DFT results

Formula & Symmetry & Method & Result \\
\hline
ZnBaH4 & #141 & r2SCAN meta-GGA & E above hull 38 meV atom⁻¹; cohesive energy of the solid 2.56 eV per atom; D_calc 4.10 g cm⁻³ \\
ZrK2TeS2 & #63 & r²SCAN+rVV10 & E above hull 0.0 meV atom⁻¹; cohesive energy of the solid 4.33 eV per atom; D_calc 3.26 g cm⁻³; formation energy per atom including spin-orbit coupling -1.578 eV per atom \\